| crystal | symmetry | case | method | remark | result |
|---|---|---|---|---|---|
| C18H12Lu2O14 | No. 2 | N substitutional on O (N_O), Wyckoff site 2i, x = 0.03, y = 0.54, z = 0.62 | r²SCAN+rVV10 with HSE06 band edges | - | zero-phonon transition energy for hole capture by the q = -1 defect 2.75 eV; lattice relaxation energy for hole capture by the -1 charge state 0.97 eV; mean energy of the phonons coupled to hole capture by a centre of charge -1 92 meV; classical activation energy for non-radiative capture of a hole by the defect with charge -1 0.81 eV; PL peak position for radiative hole capture by the -1 charge state 1.77 eV; emission linewidth at room temperature for hole capture by the -1 charge state 0.73 eV |
| Gd2S3-type O3Y2 | Pnma | Mn-on-Y substitution, on the 4c site with fractional coordinates (0.26, 0.25, 0.95) | r²SCAN with HSE06 band edges | further charges may be stable | zero-phonon transition energy for hole capture by the q = -1 defect 2.28 eV; lattice relaxation energy for hole capture by the -1 charge state 1.10 eV; mean energy of the phonons coupled to hole capture by a centre of charge -1 49 meV; lower-bound estimate of the Huang–Rhys parameter S for hole trapping in charge state -1 22.5; classical activation energy for non-radiative capture of a hole by the defect with charge -1 0.32 eV; PL peak position for radiative hole capture by the -1 charge state 1.18 eV |